DFT results

Sr2Ti3O8 (space group C2/m), Nb dopant on a Ti site (Nb_Ti), 4h site at (0, 0.27, 0.5)
functional: r²SCAN with HSE06 band edges
remark: further charges may be stable
ε(+/0) − E_v: 3.66 eV
E_c − ε(+/0): 0.84 eV

C4H9Cl2F3O3PTeSb (space group P21/c)
functional: MS-PBEl
effective mass of electrons: 1.33 mₑ

SrGaSn (space group P-6m2)
functional: r2SCAN
imaginary dielectric function ε_2 (interband only) at 3 eV: 14
imaginary dielectric function ε_2 (interband only) at 5 eV: 5.6

Ta2O3(SO3)2 (space group P21/c)
functional: r2SCAN
energy above the ground-state hull: 0.0 meV/atom
E_coh per atom: 5.83 eV/atom
ρ: 5.20 g/cc
E_form (SOC): -2.177 eV/atom

Ba2IrO4 (space group I41/acd), (103) surface, ending in BaO2 over Ir
functional: r2SCAN
workfunction: 3.2 eV

CoAuS2 (space group P63/mmc)
functional: r2SCAN
B_0: 116 GPa

cesium tribromide (010) (space group Pnma), 13.1 Å slab
functional: LDA
surface EA: 4.1 eV

iridium diselenide (space group Pnma)
functional: r2SCAN
shear modulus G: 51.8 GPa
E-modulus: 132 GPa
lateral contraction ratio ν: 0.28
ρ: 9.75 g/cc
K: 88.5 GPa
universal anisotropy: 0.71

infinite-layer SrCuO2 (space group P4/mmm)
functional: LDA
density of electronic states g(E) within roughly 0.4 eV on either side of the Fermi level: 0.217 states/eV per atom

Ba2ZnAs2 (space group Cmc21), at a temperature of 300 K
functional: r²SCAN+rVV10
median group velocity of heat-carrying phonons along the direction of highest thermal conductivity: 1.3 km/s
median lifetime of heat-carrying phonons along the direction of highest thermal conductivity: 8.1 ps

ScInTe3 (space group Cmc21)
functional: r²SCAN+rVV10
maximum phonon frequency: 241 1/cm
frequency of the highest longitudinal optical (LO) mode at the Γ point: 241 1/cm
⟨ω_ph⟩: 117 1/cm
Debye temperature from the mean phonon frequency: 225 K
maximum phonon gap: 14 1/cm
vibrational zero-point energy: 21.8 meV/atom

HfFeSi2 (010) (space group Immm), top layer Si, then Hf2Fe3
functional: r2SCAN
workfunction: 4.8 eV